* Na5AuO4 (C2/m, monoclinic): r2SCAN S_vib(50 K) 16 J/(mol K), S_vib(100 K) 62 J/(mol K), S_vib(200 K) 158 J/(mol K), S_vib(298 K) 236 J/(mol K), S_vib(600 K) 395 J/(mol K), S_vib(1000 K) 519 J/(mol K)
* MgSnF6 (R-3, rhombohedral): r2SCAN S_vib(50 K) 12.8 J/(mol K), S_vib(100 K) 48.8 J/(mol K), S_vib(200 K) 122.4 J/(mol K), S_vib(298 K) 182.4 J/(mol K), S_vib(600 K) 306.4 J/(mol K), S_vib(1000 K) 404.8 J/(mol K)
* Y4RuCd (F-43m, cubic): r2SCAN S_vib(50 K) 41.4 J/(mol K), S_vib(100 K) 110.4 J/(mol K), S_vib(200 K) 202.8 J/(mol K), S_vib(298 K) 260.4 J/(mol K), S_vib(600 K) 363.6 J/(mol K), S_vib(1000 K) 439.8 J/(mol K)
* β-RuP4: r2SCAN S_vib(50 K) 2.5 J/(mol K), S_vib(100 K) 15.5 J/(mol K), S_vib(200 K) 55.0 J/(mol K), S_vib(298 K) 91.5 J/(mol K), S_vib(600 K) 169.0 J/(mol K), S_vib(1000 K) 230.5 J/(mol K)
* 4H-NbSe2: r2SCAN+rVV10 S_vib(50 K) 8.7 J/(mol K), S_vib(100 K) 31.2 J/(mol K), S_vib(200 K) 71.1 J/(mol K), S_vib(298 K) 98.4 J/(mol K), S_vib(600 K) 148.8 J/(mol K), S_vib(1000 K) 186.6 J/(mol K) [observed: NbSe2 (P63/mmc): standard entropy 103.5 J/(mol K) (298.15 K)]
* BaSr2Ca2F10 (I4/mmm, tetragonal): r2SCAN S_vib(50 K) 24 J/(mol K), S_vib(100 K) 104 J/(mol K), S_vib(200 K) 273 J/(mol K), S_vib(298 K) 400 J/(mol K), S_vib(600 K) 648 J/(mol K), S_vib(1000 K) 836 J/(mol K)
* ordered Hg0.5Zn0.5Te (I-42d, tetragonal): r2SCAN+rVV10 S_vib(50 K) 21.6 J/(mol K), S_vib(100 K) 44.6 J/(mol K), S_vib(200 K) 75.2 J/(mol K), S_vib(298 K) 94.4 J/(mol K), S_vib(600 K) 128.6 J/(mol K), S_vib(1000 K) 154.0 J/(mol K)
* AgBO2 (Cc, monoclinic): r2SCAN S_vib(50 K) 17.6 J/(mol K), S_vib(100 K) 38.0 J/(mol K), S_vib(200 K) 68.8 J/(mol K), S_vib(298 K) 92.0 J/(mol K), S_vib(600 K) 144.0 J/(mol K), S_vib(1000 K) 189.2 J/(mol K)
* CoGaV3Se8 (R3m): r2SCAN S_vib(50 K) 38 J/(mol K), S_vib(100 K) 134 J/(mol K), S_vib(200 K) 303 J/(mol K), S_vib(298 K) 420 J/(mol K), S_vib(600 K) 638 J/(mol K), S_vib(1000 K) 802 J/(mol K)
* CaPd2Si2 (I4/mmm, tetragonal): r2SCAN S_vib(50 K) 12.5 J/(mol K), S_vib(100 K) 46.5 J/(mol K), S_vib(200 K) 107.5 J/(mol K), S_vib(298 K) 151.5 J/(mol K), S_vib(600 K) 234.5 J/(mol K), S_vib(1000 K) 297.5 J/(mol K)
* CaC2S2O6F6 (R-3, rhombohedral): r2SCAN+rVV10 S_vib(50 K) 75 J/(mol K), S_vib(100 K) 153 J/(mol K), S_vib(200 K) 275 J/(mol K), S_vib(298 K) 372 J/(mol K), S_vib(600 K) 593 J/(mol K), S_vib(1000 K) 785 J/(mol K)
* InAlCr2O6 (R3, rhombohedral): r2SCAN+U S_vib(50 K) 4 J/(mol K), S_vib(100 K) 23 J/(mol K), S_vib(200 K) 83 J/(mol K), S_vib(298 K) 145 J/(mol K), S_vib(600 K) 289 J/(mol K), S_vib(1000 K) 409 J/(mol K)
* Ba2GaSnP (P2_1/m, monoclinic): r2SCAN+rVV10 S_vib(50 K) 39.0 J/(mol K), S_vib(100 K) 93.5 J/(mol K), S_vib(200 K) 167.5 J/(mol K), S_vib(298 K) 214.5 J/(mol K), S_vib(600 K) 299.5 J/(mol K), S_vib(1000 K) 363.0 J/(mol K)
* BaBr2·2H2O (C2/c): r2SCAN S_vib(50 K) 36.9 J/(mol K), S_vib(100 K) 89.1 J/(mol K), S_vib(200 K) 167.4 J/(mol K), S_vib(298 K) 222.3 J/(mol K), S_vib(600 K) 333.9 J/(mol K), S_vib(1000 K) 425.7 J/(mol K) [observed: standard entropy 226 J/(mol K) for BaBr2(H2O)2 (298 K)]
* KGd(SO4)2·H2O (P2_1/c, monoclinic): r2SCAN S_vib(50 K) 33 J/(mol K), S_vib(100 K) 96 J/(mol K), S_vib(200 K) 204 J/(mol K), S_vib(298 K) 290 J/(mol K), S_vib(600 K) 482 J/(mol K), S_vib(1000 K) 646 J/(mol K)
* Hg2BeTe3 (Cmc2_1, orthorhombic): r2SCAN+rVV10 S_vib(50 K) 64.8 J/(mol K), S_vib(100 K) 129.0 J/(mol K), S_vib(200 K) 212.4 J/(mol K), S_vib(298 K) 267.0 J/(mol K), S_vib(600 K) 367.8 J/(mol K), S_vib(1000 K) 443.4 J/(mol K)
* Ba2Zn(BO3)2 (R-3m, rhombohedral): r2SCAN S_vib(50 K) 23 J/(mol K), S_vib(100 K) 73 J/(mol K), S_vib(200 K) 164 J/(mol K), S_vib(298 K) 235 J/(mol K), S_vib(600 K) 388 J/(mol K), S_vib(1000 K) 516 J/(mol K)
* quadruple perovskite LaCu3Fe4O12: r2SCAN+U S_vib(50 K) 12 J/(mol K), S_vib(100 K) 66 J/(mol K), S_vib(200 K) 214 J/(mol K), S_vib(298 K) 350 J/(mol K), S_vib(600 K) 652 J/(mol K), S_vib(1000 K) 894 J/(mol K)
* Ca6HfS8 (Fm-3m, cubic): r2SCAN S_vib(50 K) 27 J/(mol K), S_vib(100 K) 114 J/(mol K), S_vib(200 K) 292 J/(mol K), S_vib(298 K) 424 J/(mol K), S_vib(600 K) 674 J/(mol K), S_vib(1000 K) 862 J/(mol K)
* double perovskite Cs2KAgF6: r2SCAN S_vib(50 K) 64 J/(mol K), S_vib(100 K) 152 J/(mol K), S_vib(200 K) 281 J/(mol K), S_vib(298 K) 369 J/(mol K), S_vib(600 K) 535 J/(mol K), S_vib(1000 K) 660 J/(mol K)
* CuNiFe4O8 (C2/m, monoclinic): r2SCAN+U S_vib(50 K) 8 J/(mol K), S_vib(100 K) 48 J/(mol K), S_vib(200 K) 154 J/(mol K), S_vib(298 K) 251 J/(mol K), S_vib(600 K) 461 J/(mol K), S_vib(1000 K) 631 J/(mol K)
* CaLaGa3S7 (P2_1, monoclinic): r2SCAN S_vib(50 K) 44 J/(mol K), S_vib(100 K) 127 J/(mol K), S_vib(200 K) 270 J/(mol K), S_vib(298 K) 373 J/(mol K), S_vib(600 K) 571 J/(mol K), S_vib(1000 K) 721 J/(mol K)
* AgGaGeS4 (I-4): r2SCAN S_vib(50 K) 31.5 J/(mol K), S_vib(100 K) 79.8 J/(mol K), S_vib(200 K) 161.0 J/(mol K), S_vib(298 K) 220.5 J/(mol K), S_vib(600 K) 335.3 J/(mol K), S_vib(1000 K) 422.8 J/(mol K)
* tetragonal PbTeO3: r2SCAN S_vib(50 K) 24.0 J/(mol K), S_vib(100 K) 58.5 J/(mol K), S_vib(200 K) 111.5 J/(mol K), S_vib(298 K) 150.0 J/(mol K), S_vib(600 K) 228.0 J/(mol K), S_vib(1000 K) 289.5 J/(mol K)
* black ZnP2: r2SCAN S_vib(50 K) 5.4 J/(mol K), S_vib(100 K) 20.1 J/(mol K), S_vib(200 K) 49.8 J/(mol K), S_vib(298 K) 73.8 J/(mol K), S_vib(600 K) 121.5 J/(mol K), S_vib(1000 K) 158.7 J/(mol K) [observed: ZnP2 (phase not stated): standard entropy 14.4 cal/(mol K) (298 K)]
* La2(CN2)NCl (Cmmm, orthorhombic): r2SCAN S_vib(50 K) 16.1 J/(mol K), S_vib(100 K) 53.2 J/(mol K), S_vib(200 K) 120.4 J/(mol K), S_vib(298 K) 170.8 J/(mol K), S_vib(600 K) 273.0 J/(mol K), S_vib(1000 K) 355.6 J/(mol K)
* AuGaSe2 (I-42m): r2SCAN+rVV10 S_vib(50 K) 31.6 J/(mol K), S_vib(100 K) 70.8 J/(mol K), S_vib(200 K) 127.2 J/(mol K), S_vib(298 K) 164.4 J/(mol K), S_vib(600 K) 232.4 J/(mol K), S_vib(1000 K) 283.2 J/(mol K)
* YScV2O8 (I-4m2, tetragonal): r2SCAN S_vib(50 K) 12 J/(mol K), S_vib(100 K) 53 J/(mol K), S_vib(200 K) 149 J/(mol K), S_vib(298 K) 229 J/(mol K), S_vib(600 K) 403 J/(mol K), S_vib(1000 K) 546 J/(mol K)
* BaMg4Mn6O15 (Im-3m, cubic): r2SCAN+U S_vib(50 K) 34 J/(mol K), S_vib(100 K) 99 J/(mol K), S_vib(200 K) 278 J/(mol K), S_vib(298 K) 452 J/(mol K), S_vib(600 K) 842 J/(mol K), S_vib(1000 K) 1157 J/(mol K)
* Bi2MgTiO6 (R3): r2SCAN S_vib(50 K) 25 J/(mol K), S_vib(100 K) 67 J/(mol K), S_vib(200 K) 153 J/(mol K), S_vib(298 K) 226 J/(mol K), S_vib(600 K) 380 J/(mol K), S_vib(1000 K) 502 J/(mol K)
* TaRuAs (F-43m): r2SCAN S_vib(50 K) 6.0 J/(mol K), S_vib(100 K) 26.1 J/(mol K), S_vib(200 K) 64.2 J/(mol K), S_vib(298 K) 91.2 J/(mol K), S_vib(600 K) 141.6 J/(mol K), S_vib(1000 K) 179.4 J/(mol K)
* Sm2Co(SO4)2(TeO3)2 (P-1): r2SCAN+U S_vib(50 K) 40 J/(mol K), S_vib(100 K) 128 J/(mol K), S_vib(200 K) 296 J/(mol K), S_vib(298 K) 430 J/(mol K), S_vib(600 K) 724 J/(mol K), S_vib(1000 K) 972 J/(mol K)